Compound; Space group; Method; Result
AsNS2F6; C2/m; r2SCAN+rVV10; "unit cell volume 302.5 Å³; number of atoms in the cell 20"
Sn₂CuAg; P3̄m1, no. 164; MACE-MPA-0 (machine-learned potential); unit cell volume (4 atoms) 86.97 Å³
Al₃InAsSb₃; R3m, no. 160; DFT-LDA; "unit cell volume (hexagonal axes) 672.3 Å³; number of formula units Z 3; volume per atom 28.01 Å³"
BiLaSrBaO₆; P1̄, no. 2; HSE; "unit cell volume 327.0 Å³; number of atoms in the cell 20; volume per atom 16.35 Å³"
NiCo₅; P4/mmm, no. 123; GGA-PBEsol; "unit cell volume 62.49 Å³; number of atoms in the cell 6"
RhNi₆V; Amm2, no. 38; r²SCAN; unit cell volume (16 atoms) 179.4 Å³
δ2-molybdenum mononitride; -; r²SCAN; unit cell volume (Z = 2) 40.04 Å³
zirconium chloride; P2/c, no. 13; HSE; "unit cell volume 351.2 Å³; number of atoms in the cell 10"
SrCaSSe; R3m; r²SCAN; "unit cell volume (hexagonal axes, 12 atoms) 323.0 Å³; volume per atom 26.91 Å³"
GeSiO4; P21; PET-OMAD-S (machine-learned potential); "unit cell volume 176.0 Å³; number of formula units Z 2"
Cu₃Ag₃Co₂; Amm2, no. 38; EAM (force field); "unit cell volume (Z = 2) 223.1 Å³; volume per atom 13.95 Å³"
Sn₂PbBaO₆; P4/mmm, no. 123; GGA-PBE; unit cell volume (Z = 1) 142.6 Å³